First-principles data

Task: estimate the r2SCAN+U result for poitevinite (CuSO<sub>4</sub>·H<sub>2</sub>O).
Answer: energy above the convex hull 0.0 meV atom⁻¹ and crystallographic density D<sub>x</sub> 3.35 g/cm³

Task: estimate the r2SCAN meta-GGA result for Ba<sub>4</sub>Sb<sub>2</sub>O<sub>9</sub> (#194).
Answer: energy above the convex hull 16 meV atom⁻¹, cohesion energy 5.06 eV/atom, crystallographic density D<sub>x</sub> 5.87 g/cm³ and E<sub>form</sub> (SOC) -2.464 eV/atom

Task: estimate the r2SCAN+rVV10 result for KAg<sub>3</sub>Te<sub>2</sub> (#12).
Answer: energy above the convex hull 0.0 meV atom⁻¹, cohesion energy 3.01 eV/atom, crystallographic density D<sub>x</sub> 6.32 g/cm³ and E<sub>form</sub> (SOC) -0.431 eV/atom

Q: What does r2SCAN+rVV10 give for Rb<sub>2</sub>Pt<sub>3</sub>PuS<sub>6</sub> (#69)?
A: The energy above the convex hull is 0.0 meV atom⁻¹, the cohesion energy is 4.65 eV/atom and the crystallographic density D<sub>x</sub> is 6.80 g/cm³.